Calculations on ThPtPb in F4̄3m with r2SCAN meta-GGA yield a cell volume of 323.2 Å³ and a number of atoms in the cell of 12.
Calculations on YRh₂GaSi in P4/nmm with r2SCAN meta-GGA yield a cell volume (Z = 2) of 169.2 Å³.
Calculations on SrIr2BP in I4mm with r2SCAN+rVV10 yield a cell volume of 170.0 Å³, a number of atoms in the cell of 10 and a volume per atom of 17.00 Å³.
Calculations on alpha-Li₃Sb with DFT (PBE) yield a cell volume of 158.7 Å³ and a number of atoms in the cell of 8.